Compound  Space group  Method  Volume, as a learned potential alone relaxes it [Å³ per atom]  Formation energy, as a learned potential alone relaxes it [eV per atom]  Energy above rivals, as a learned potential alone relaxes it [meV per atom]
Ca2NiCu  P63/mmc  a learned potential, which relaxed it where DFT didn't  25.60  -0.055  47
Li$_{3}$Eu$_{2}$Bi intermetallic  R$\bar{3}$m  the learned potential PET-OMATPES, at its own relaxed structure and not DFT's  26.98  -0.390  108
Sr5Re2O12  P-1  a learned potential, which relaxed it where DFT didn't  13.79  -2.593  -4
Tl2LaTe2  R-3m  a learned potential, which relaxed it where DFT didn't  35.49  -0.810  203
LuRhPt4  P-6m2  a learned potential, which relaxed it where DFT didn't  17.20  -0.525  198
CaCuScTe$_{2}$Se  Cmcm  the learned potential PET-MAD, at its own relaxed structure and not DFT's  24.70  -1.372  46
cesium cadmium telluride (Cs$_{2}$Cd$_{6}$Te$_{7}$)  R$\bar{3}$  a learned potential, which relaxed it where DFT didn't  35.16  -0.556  164
cesium lead iron oxide (CsPb$_{2}$FeO$_{6}$)  P1  a learned potential, which relaxed it where DFT didn't  17.76  -1.175  119